Calculated properties

At the phonons at Γ and the response to a field (r²SCAN) level, NaMo2O4 (P-1, #2) (temperature: 900, bands: hse06, carriers: electrons, doping: 19) shows an effective polar optical phonon energy of 40 meV.